Calculated properties

BaZn2O3 in Immm; r2SCAN; band gap pressure coefficient: 25.1 meV/GPa; computed volumetric deformation potential of the energy gap: -3.22 eV; computed derivative of the smallest direct gap with respect to ln V: -3.93 eV; bulk modulus under hydrostatic loading: 128 GPa
Ca2RuP4 in Pbca; r2SCAN; band gap pressure coefficient: -18.2 meV/GPa; computed volumetric deformation potential of the energy gap: 1.62 eV; computed derivative of the smallest direct gap with respect to ln V: 1.51 eV; bulk modulus under hydrostatic loading: 88.9 GPa
C15H12CdN4O4 in P-1; r²SCAN+rVV10; band gap pressure coefficient: -140 meV/GPa; computed volumetric deformation potential of the energy gap: 2.51 eV; computed derivative of the smallest direct gap with respect to ln V: 2.58 eV; bulk modulus under hydrostatic loading: 17.9 GPa
cubic Ni3B7O13I boracite; r²SCAN+U; band gap pressure coefficient: 11.0 meV/GPa; computed volumetric deformation potential of the energy gap: -1.90 eV; computed derivative of the smallest direct gap with respect to ln V: -1.83 eV; log-log slope of magnetic moment versus volume: 0.05; bulk modulus under hydrostatic loading: 172 GPa